Calculated properties

Within PBEsol, Ba2Pt2Zn (Immm) is found to have an enthalpy of formation of -0.64 eV/atom.

Pr2MoC2 (No. 136) was studied in r²SCAN, where its TCR at room temperature equals 0.43 % per K, its specific electrical resistance at 77 K equals 12 μΩ-cm, its electrical resistivity ρ at room temperature of a 8 nm wire oriented along the most favourable of the three axes equals 110 μΩ-cm, its current-weighted electron mean free path at room temperature equals 3.0 nm, its Drude momentum relaxation time at room temperature equals 9.7 fs and its Wiedemann–Franz electronic thermal conductivity at room temperature equals 6.5 W/m-K.

TbTiSi (No. 129) was studied in r²SCAN, where its unscreened Drude plasma energy equals 2.42 eV, its lowest of the three principal unscreened plasma energies equals 0.41 eV, its first (lowest) plasmon energy equals 15.42 eV, its total solar absorptance of an opaque surface equals 52 %, its luminous transmittance of a 10 nm thick film equals 24 % and its hyperbolic bandwidth equals 0.00 eV.

Within r2SCAN+U, Na6FeF8 (No. 71) is found to have an average electron effective mass of 0.58 m0.